Computed values

monoclinic LiH4BO4 (C2); r2SCAN+rVV10; magnetic moment 0.00 μB/formula unit
tetragonal CsPbCl3 (P4/mbm); r2SCAN+rVV10; magnetic moment 0.00 μB per formula unit
orthorhombic HfVTi2O8 (Pmm2); DFT (PBEsol) (remark: another spin order may be lower); net moment 1.00 μB per formula unit
orthorhombic MnSbSe3 (Pnma); r2SCAN+rVV10; net magnetic moment 4.0 μB per formula unit
cubic Bi13O20 (I23); DFT (r2SCAN); net magnetic moment 1.00 μB per formula unit
orthorhombic AcTh2P3 (Immm); DFT (r2SCAN); net moment per formula unit 0.00 μB
CrHf2N4 (Pnma); DFT (r2SCAN) (remark: the magnetic order is undecided); magnetic moment per formula unit 2.00 μB
ZrSiTe (P4/nmm); DFT (LDA); total magnetic moment 0.00 μB per formula unit
tetragonal Ba4YMg5 (P4/mmm); DFT (r2SCAN); total spin moment 0.17 μB per formula unit
ZrFeNi2Pd2 (Imm2); WC (remark: another spin order may be lower); total magnetic moment 3.57 μB per formula unit
hexagonal Laves phase Mn2Co3Ge (P63/mmc); DFT (LDA); net moment 10.33 μB/formula unit
orthorhombic BaNb2O6 (Pbam); hybrid DFT (HSE06); net magnetic moment per formula unit 0.00 μB
rhombohedral In2NbVO6 (R-3); revTPSS (remark: another spin order may be lower); total magnetic moment 1.82 μB/formula unit
monoclinic Li2CoOF3 (C2/m); DFT (r2SCAN); total spin moment 0.00 μB per formula unit
rhombohedral MnFe6Ga6 (R-3m); DFT (r2SCAN) (remark: the magnetic order is undecided); net moment per formula unit 18.26 μB
orthorhombic CoFePt2Ni4 (Pmmm); DFT (PBE) (remark: another spin order may be lower); magnetic moment 8.20 μB/formula unit